Sr4Mg3Ag (P4/mmm) | r2SCAN meta-GGA | plasma frequency: 4.23 eV | rms Fermi velocity: 5.27 ×10⁵ m/s | resistivity times mean free path: 16.8 ×10⁻¹⁶ Ω m² | lowest plasma frequency: 3.98 eV | highest plasma frequency: 4.35 eV | resistivity times mean free path along best axis: 15.8 ×10⁻¹⁶ Ω m²
MnAl2Te4 (I-4) | r2SCAN+rVV10 | highest phonon frequency: 340 cm-1 | highest longitudinal phonon frequency at gamma: 334 cm-1 | mean phonon frequency: 160 cm-1 | Debye temperature of the mean phonon frequency: 307 K | widest phonon gap: 68 cm-1 | zero point energy: 29.7 meV/atom
Sr2Ag12Zn5 (R-3m) | r2SCAN meta-GGA | shear modulus: 22.3 GPa | Young's modulus: 61.0 GPa | Poisson ratio: 0.37 | density: 8.26 g/cm³ | hydrostatic bulk modulus: 78.5 GPa | universal anisotropy index: 0.34
C2H6N4Se2 (P21/c), at 4.5 GPa | DFT-LDA | computed smallest direct gap: 1.012 eV